Calculated properties

Zr3V3C in Fd-3m by r2SCAN meta-GGA -> vibrational free energy at 50 K 39 meV atom⁻¹, vibrational free energy at 100 K 36 meV atom⁻¹, vibrational free energy at 200 K 20 meV atom⁻¹, vibrational free energy at 298 K -6 meV atom⁻¹, vibrational free energy at 600 K -126 meV atom⁻¹, vibrational free energy at 1000 K -345 meV atom⁻¹